According to r2SCAN meta-GGA, Al$_\text{i}$ migration in GaAs (charge state +1) has a migration energy barrier for 3D percolation of 1.45 eV.

At the r²SCAN+rVV10 level, orthorhombic NaCuZrTe$_3$ (space group Pnma, #62) shows a 11 component of the elastic stiffness tensor in Voigt notation of 36.3 GPa, a 12 component of the elastic stiffness tensor in Voigt notation of 17.2 GPa, a 13 component of the elastic stiffness tensor in Voigt notation of 20.1 GPa, a 22 component of the elastic stiffness tensor in Voigt notation of 88.7 GPa, a 23 component of the elastic stiffness tensor in Voigt notation of 20.4 GPa and a 33 component of the elastic stiffness tensor in Voigt notation of 76.7 GPa.